SrCaTiO4 (space group I4mm)
functional: DFT-r2SCAN
remark: signs depend on the cell's orientation
SHG coefficient d31: -1.17 pm/V
SHG coefficient d33: -0.52 pm/V